Task: estimate the PET-OMATPES (a learned potential that was trained on r2SCAN), at its own relaxed structure and not DFT's result for TiCl4 [P21/c].
Answer: unit-cell volume (Z = 4) 644.4 Å³ and volume per atom 32.22 Å³

Task: estimate the PBEsol result for orthorhombic La$_3$Pt$_3$InGa$_2$ [Amm2].
Answer: conventional cell volume 390.6 Å³, number of atoms in the cell 18 and volume per atom 21.70 Å³

Q: What does HSE06+D3 give for rhombohedral Sb$_2$S$_3$ (antimony trisulfide) [R$\bar{3}$m]?
A: The conventional cell volume (hexagonal axes) is 345.0 Å³ and the number of formula units Z is 3.

Task: estimate the r²SCAN result for orthorhombic In$_2$RhS$_4$ [Imma].
Answer: cell volume V (28 atoms) 596.4 Å³

Task: estimate the PBEsol result for tetragonal Pt$_4$CdInSi [P4/mmm].
Answer: conventional cell volume (7 atoms) 113.3 Å³ and volume per atom 16.18 Å³

Q: What does r2SCAN+rVV10 give for monoclinic Ga$_2$RuO$_7$ [P2$_1$/c]?
A: The volume of the conventional unit cell is 876.8 Å³ and the number of formula units Z is 8.

Q: What does r²SCAN give for KZnGa3P4 [P3m1]?
A: The volume of the unit cell (Z = 1) is 192.4 Å³ and the volume per atom is 21.38 Å³.

Task: estimate the r²SCAN result for orthorhombic Y$_2$W$_3$Ge$_4$ [Pnma].
Answer: unit cell volume 635.0 Å³ and number of formula units Z 4

Task: estimate the WC result for hexagonal WNi$_2$ [P6/mmm].
Answer: volume of the unit cell 36.26 Å³ and number of atoms in the cell 3

Task: estimate the r2SCAN+rVV10 result for hexagonal lithium peroxide.
Answer: conventional cell volume 62.96 Å³, number of atoms in the cell 8 and volume per atom 7.870 Å³

Q: What does r²SCAN give for monoclinic Mn$_4$OsSi [P2/m]?
A: The unit cell volume (Z = 1) is 79.66 Å³.

Q: What does r²SCAN give for Ba2YFe3O8 [P4/mmm]?
A: The volume of the unit cell is 180.5 Å³ and the number of atoms in the cell is 14.

Q: What does LDA give for orthorhombic Eu$_3$In$_2$P$_4$ [Pnnm]?
A: The volume of the unit cell is 411.8 Å³, the number of formula units Z is 2 and the volume per atom is 22.88 Å³.

Q: What does PBE give for cubic Na$_2$WSe$_4$ [Fd$\bar{3}$m]?
A: The conventional cell volume (56 atoms) is 1619 Å³ and the volume per atom is 28.90 Å³.

Task: estimate the MACE-MPA-0 (machine-learned potential) result for dolomite-type BaB$_2$TiO$_6$.
Answer: unit-cell volume (hexagonal axes, Z = 3) 372.9 Å³

Q: What does HSE06+D3 give for Ba3InS4Cl [I4/mcm]?
A: The volume of the conventional unit cell is 964.1 Å³ and the number of atoms in the cell is 36.

Q: What does r²SCAN give for trigonal YScGaN$_3$ [P3m1]?
A: The cell volume V is 70.83 Å³ and the number of formula units Z is 1.

Q: What does PBEsol give for orthorhombic Ti$_6$CuRhPt$_4$ [Fmmm] (remark: doubtful: it relaxed to a cell whose proportions differ from the given one's by over 8%)?
A: The unit cell volume is 703.3 Å³, the number of formula units Z is 4 and the volume per atom is 14.65 Å³.

Task: estimate the r²SCAN result for orthorhombic Ba$_4$Ga$_3$Si [Pmm2].
Answer: unit-cell volume (Z = 1) 278.7 Å³

Q: What does HSE12s+SOC give for orthorhombic Ti$_3$WPd$_2$ [Cmmm]?
A: The conventional cell volume (12 atoms) is 186.4 Å³ and the volume per atom is 15.53 Å³.

Q: What does r²SCAN give for hexagonal Ti$_4$GeB$_4$N [P6$_3$/mmc]?
A: The conventional cell volume (20 atoms) is 204.8 Å³.

Q: What does r²SCAN give for monoclinic LaAl$_2$In$_3$Te$_6$ [Cm]?
A: The conventional cell volume (24 atoms) is 763.2 Å³ and the volume per atom is 31.80 Å³.

Q: What does PBEsol give for YGa4BN6 [P3m1]?
A: The unit cell volume is 137.1 Å³ and the number of formula units Z is 1.

Task: estimate the r²SCAN result for CdIn2O4 [P-42m].
Answer: unit cell volume 123.0 Å³ and number of atoms in the cell 7

Task: estimate the r2SCAN+U result for orthorhombic LiCo$_2$O$_4$ [Imma].
Answer: cell volume V 253.4 Å³, number of formula units Z 4 and volume per atom 9.050 Å³

Task: estimate the r²SCAN result for tetragonal HfZrRuTe [P4/nmm].
Answer: unit cell volume 158.9 Å³, number of atoms in the cell 8 and volume per atom 19.86 Å³

Q: What does PBEsol give for hexagonal TaNi$_2$ [P6/mmm]?
A: The unit-cell volume (3 atoms) is 38.11 Å³ and the volume per atom is 12.70 Å³.

Q: What does r2SCAN+rVV10 give for rhombohedral Cu$_3$AuSn$_6$ [R$\bar{3}$m]?
A: The unit cell volume (hexagonal axes) is 634.9 Å³ and the number of formula units Z is 3.

Task: estimate the r2SCAN+rVV10 result for Gd2Ni2Cl [P-6m2].
Answer: conventional cell volume (Z = 1) 105.2 Å³ and volume per atom 21.04 Å³

Task: estimate the PBE+D3(BJ) result for orthorhombic LiOH (lithium hydroxide) [Cmcm].
Answer: unit cell volume (Z = 4) 89.04 Å³ and volume per atom 7.420 Å³

Task: estimate the r²SCAN result for MgIr3 [Pm-3m].
Answer: conventional cell volume 57.84 Å³ and number of formula units Z 1

Task: estimate the vdW-DF3-opt2 result for beta-lead dioxide.
Answer: unit cell volume 86.94 Å³ and number of formula units Z 2